- Al9GdNi3 (R32): DFT (r2SCAN) volume of the conventional unit cell (hexagonal axes, 78 atoms) 1246 Å³, volume per atom 15.97 Å³
- Li9Mn10O20 (P-1): r2SCAN+U volume of the conventional unit cell 368.9 Å³, number of atoms in the cell 39, volume per atom 9.460 Å³
- GeIr3Ni3Si5 (Pmm2): MACE-MPA-0 (machine-learned potential) volume of the conventional unit cell 155.3 Å³, number of atoms in the cell 12
- TiAlMo5 (Fmm2): hybrid DFT (HSE06) volume of the conventional unit cell 431.0 Å³, number of formula units Z 4
- HfO4Ti (I-4m2): SevenNet-0+D3(BJ) (machine-learned potential) volume of the conventional unit cell 153.7 Å³, number of atoms in the cell 12
- BiIn4N2P (P3m1): MS1 volume of the conventional unit cell 178.9 Å³, number of formula units Z 1
- B4Fe3Mo (Cm): MACE-MPA-0 (machine-learned potential) volume of the conventional unit cell (32 atoms) 274.6 Å³
- Se3TeZn4 (Cm): DFT-LDA volume of the conventional unit cell (16 atoms) 370.3 Å³